DFT results

r2SCAN meta-GGA predicts that BaPb2P2 in P-3m1, #164 has a unit cell volume (5 atoms) of 157.9 Å³. DFT-LDA predicts that BAl3N4 in P-43m, #215 has a cell volume V of 71.75 Å³, a number of atoms in the cell of 8 and a volume per atom of 8.969 Å³. r²SCAN+rVV10 gives Li2SnCl6 in P-31m, #162 a volume of the unit cell of 189.3 Å³ and a number of formula units Z of 1. r2SCAN meta-GGA predicts that Ti6Sn2O in P-3m1, #164 has a volume of the conventional unit cell (9 atoms) of 144.3 Å³. DFT (PBEsol) gives CuGaCl3Br in P1, #1 a unit cell volume of 156.8 Å³ and a number of atoms in the cell of 6. DFT (PBEsol) predicts that Ag2Bi2SeSF4 in Amm2, #38 has a cell volume of 406.8 Å³ and a number of formula units Z of 2. HSE06 hybrid DFT predicts that Ta3TiCr2Pt2 in I4mm, #107 has a volume of the conventional unit cell of 245.6 Å³ and a number of atoms in the cell of 16. r2SCAN meta-GGA predicts that MoPd2Pt3 in Cmmm, #65 has a cell volume V (Z = 2) of 180.7 Å³. DFT (PBE) gives CrRh6SnC in F-43m a cell volume V (36 atoms) of 501.5 Å³. HSE06 hybrid DFT gives BiTiNbO6 in Pna2_1, #33 a cell volume of 442.4 Å³ and a number of formula units Z of 4. r²SCAN+U gives Y4MnFe7O20 in P2, #3 a unit cell volume (32 atoms) of 359.0 Å³. r2SCAN meta-GGA predicts that K2AlGaSe4 in P1, #1 has a unit cell volume of 725.6 Å³ and a number of formula units Z of 3. r2SCAN meta-GGA predicts that Co2SnGe in P2_1/c, #14 has a unit cell volume of 233.0 Å³, a number of formula units Z of 4 and a volume per atom of 14.56 Å³. r2SCAN meta-GGA gives ordered RuGe0.25Si0.75 in R3, #146 a volume of the unit cell (hexagonal axes) of 320.2 Å³, a number of atoms in the cell of 24 and a volume per atom of 13.34 Å³. DFT (PBEsol) gives Al3BP4 in P-43m, #215 a volume of the unit cell of 143.9 Å³ and a number of formula units Z of 1. MS0 predicts that Cs2NaAlBr3F3 in Fmm2, #42 has a conventional cell volume (40 atoms) of 1115 Å³ and a volume per atom of 27.88 Å³. MACE-MPA-0 (machine-learned potential) gives Ag2SrGeCl6 in R3 a volume of the unit cell (hexagonal axes, 30 atoms) of 845.4 Å³. DFT (PBEsol) gives K2CoSe2 in Immm, #71 a unit cell volume (10 atoms) of 251.1 Å³. r²SCAN+rVV10 predicts that SnBiAs2 in R3m, #160 has a unit cell volume (hexagonal axes, Z = 3) of 320.4 Å³. SevenNet-l3i5 (machine-learned potential) predicts that Mg2BiPO6 in Cmcm has a unit cell volume (40 atoms) of 511.4 Å³. r2SCAN meta-GGA gives ordered In0.5Al0.5Sb in R3m, #160 a unit cell volume (hexagonal axes) of 386.4 Å³, a number of atoms in the cell of 12 and a volume per atom of 32.20 Å³. DFT (PBE) gives HfZrN2 in P-6m2, #187 a unit cell volume of 47.73 Å³ and a number of formula units Z of 1. r2SCAN meta-GGA gives Dy2Ru2GaSi3 in P2_1/m, #11 a volume of the unit cell of 284.6 Å³ and a number of atoms in the cell of 16. PET-OMat-S (machine-learned potential) gives CdBe4SSe4 in R3m, #160 a unit cell volume (hexagonal axes) of 566.5 Å³ and a number of formula units Z of 3. DFT (PBEsol) predicts that LiNb3 in P4/mmm has a volume of the unit cell (Z = 5) of 356.6 Å³. DFT (PBEsol) gives MgPd3 in Pmmn, #59 a volume of the conventional unit cell (Z = 2) of 119.8 Å³. SCAN+rVV10 gives Pd3In in Fm-3m, #225 a cell volume of 252.7 Å³, a number of atoms in the cell of 16 and a volume per atom of 15.79 Å³. Stillinger-Weber (force field) gives Zn5HgSe3Te3 in P3m1, #156 a unit-cell volume of 316.3 Å³ and a number of atoms in the cell of 12. r2SCAN meta-GGA predicts that CaCu2 in P6/mmm, #191 has a volume of the unit cell of 57.96 Å³, a number of formula units Z of 1 and a volume per atom of 19.32 Å³. DFT (PBEsol) gives WMoTaC3 in P-6, #174 a volume of the unit cell (6 atoms) of 63.38 Å³ and a volume per atom of 10.56 Å³. r²SCAN+rVV10 predicts that TlZrTe2 in R3m, #160 has a unit-cell volume (hexagonal axes) of 361.9 Å³ and a number of formula units Z of 3. DFT (PBEsol) predicts that Cs2LiAgCl4 in P4mm, #99 has a cell volume (8 atoms) of 231.1 Å³.